Simulation summary

DFT (r2SCAN) gives Mg on B's site next to a vacancy of B in h-BN (P63/mmc) (remark: Mg_B–v_B(0) can rearrange into a lower defect; Mg_B–v_B(0) has rearranged away from the named sites; Mg_B–v_B can rearrange into a lower defect; v_B can rearrange into a lower defect) a binding energy of the complex (positive = bound) for Mg_B[0] + V_B[0] ⇌ (Mg_B-V_B)[0] of 4.11 eV.
DFT (r2SCAN) gives interstitial Cu neighboring a N substitutional on O (Cu_i–N_O) in monoclinic hafnium dioxide (remark: the host may rearrange around N_O–Cu_i(-2)) a binding energy of the complex (positive = bound) for N_O[1−] + Cu_i[1−] ⇌ (N_O-Cu_i)[2−] of 0.15 eV.